Computed values

Q: What does r²SCAN+rVV10 give for Ta2Te3(20-1) on YN(100) (remark: this method failed a lab check: work of separation)?
A: The interface separation energy is 0.55 J m-2.

Q: What does r²SCAN+rVV10 give for Pm-3m KZnF3(100) on P-4m2 CdZnTe2(001) [zincblende (100)]?
A: The interface separation energy is 0.509 J m-2, the shortest interfacial contact distance is 2.13 Å and the interface dipole barrier is -0.443 eV.

Task: estimate the r²SCAN+rVV10 result for TaN(11-20) [P-6m2] on Ti3Al(0001).
Answer: interface separation energy 4.83 J m-2, shortest interfacial contact distance 2.21 Å and work function difference (TaN minus Ti3Al) 0.28 eV

Q: What does r²SCAN+rVV10 give for the RhSe bilayer (remark: this method failed a lab check: work of separation)?
A: The separation work is 0.532 J m-2.